Calculated properties

At the r2SCANh level, triclinic Ga8ZnMg15P8N32 (P1, triclinic) shows a volume of 10.9 Å³ per atom.